Calculated properties

Hf2Al4C5 (R-3m), (0001) surface by DFT (r2SCAN) (remark: on (0001), C next to Al, H to C) => energy of dissociatively adsorbed CH$_{4}$ with adjacent fragments, using the r²SCAN functional 0.68 eV